Computed values

Crystal & Space group & Functional & Calculated Eg (direct) [eV] & Calculated E_gap with SO coupling [eV] \\
\hline
BaCaTiO4 & P21/m & hybrid DFT (HSE06) & 5.74 & 5.69 \\